Simulation summary

Formula; Theory; High-frequency dielectric constant; Lattice contribution to the permittivity ε_latt; Optical index n; Birefringence magnitude; Optical reflectivity at photon energies below Eg; Electronic polarizability αe [Å³ per formula unit]
emplectite (BiCuS2); r2SCAN and r2SCAN+rVV10; 12.9; 11.1; 3.59; 0.085; 0.318; 16.4